{"compound": "NiMn", "space_group": "No. 51", "method": "PBEsol", "unit cell volume (Z = 2) [Å³]": 41.05, "volume per atom [Å³]": 10.26}